HfPt2 (space group I4/mmm) / HSE06 / unit cell volume 102.9 Å³ / number of formula units Z 2
tetragonal Ag3 Al4 Ba2 Mg1 (space group P-4m2, No. 115) / r2SCAN / unit cell volume 244.3 Å³ / number of atoms in the cell 10
cubic Cu4 Ir1 Ta1 (space group F-43m, No. 216) / HSE06 / unit cell volume (Z = 4) 304.2 Å³
Pd48AlP15 (space group Cm) / r2SCAN / unit cell volume (Z = 2) 1878 Å³ / volume per atom 14.67 Å³
orthorhombic Ca3 Na1 Nb4 O12 (space group Pmmn, No. 59) / r2SCAN / unit cell volume 489.2 Å³ / number of formula units Z 2
SrCu3O4 (space group Cmmm) / WC (remark: doubtful) / unit cell volume (Z = 2) 212.1 Å³
monoclinic ordered K0.5Li1.5Se (space group C2/m, No. 12) / PBEsol / unit cell volume 522.2 Å³ / number of atoms in the cell 24 / volume per atom 21.76 Å³
hexagonal Al1 C4 Si1 Ta6 (space group P-6m2, No. 187) / PBE / unit cell volume 158.1 Å³ / number of atoms in the cell 12
rhombohedral Ga1 Lu2 N5 Y2 (space group R-3m, No. 166) / PBE0 / unit cell volume (hexagonal axes, Z = 3) 391.3 Å³
cubic Ge4 Hf3 Mn4 Rh4 Zr1 (space group P-43m, No. 215) / r2SCAN / unit cell volume 231.5 Å³ / number of atoms in the cell 16
Li2Ba2PBi (space group P-6m2) / HSE06 / unit cell volume 175.2 Å³ / number of atoms in the cell 6
orthorhombic Fe1 O4 Se1 (space group Cmcm, No. 63) / PBEsol (remark: not the ground state; doubtful) / unit cell volume 260.3 Å³ / number of atoms in the cell 24
orthorhombic Cs1 F4 Ti1 (space group Pmna, No. 53) / r2SCAN+U / unit cell volume (12 atoms) 211.3 Å³
rhombohedral Cd3 Mg1 S2 Se2 (space group R3m, No. 160) / PBEsol / unit cell volume (hexagonal axes) 620.5 Å³ / number of formula units Z 3
Rb2LiP (space group Cmcm) / LAK / unit cell volume (16 atoms) 501.9 Å³ / volume per atom 31.37 Å³
orthorhombic Cr1 Cs2 Mn1 O4 (space group C222_1, No. 20) / PBE / unit cell volume 619.5 Å³ / number of atoms in the cell 32
HgZn3S2Se2 (space group Amm2) / PBEsol / unit cell volume 355.2 Å³ / number of formula units Z 2
ZrSnS2Se2 (space group C2/m) / rev-vdW-DF2 (remark: doubtful: it relaxed to a cell whose proportions differ from the given one's by over 8%) / unit cell volume (12 atoms) 294.3 Å³
KZnAuSe2 (space group Cmme) / PBEsol / unit cell volume 520.4 Å³ / number of formula units Z 4
Hf2WMoN4 (space group P4mm) / PBE / unit cell volume 87.48 Å³ / number of formula units Z 1
trigonal Ba5 Nb2 O15 Ta2 (space group P3m1, No. 156) / r2SCAN / unit cell volume 345.8 Å³ / number of formula units Z 1
rock salt TiC / PBE / unit cell volume (8 atoms) 81.50 Å³
TiO2 (space group P6222) / r2SCAN / unit cell volume (Z = 3) 177.2 Å³ / volume per atom 19.69 Å³
Pd5Tl3Se2 (space group I4/mmm) / r2SCAN+rVV10 / unit cell volume 406.4 Å³ / number of formula units Z 2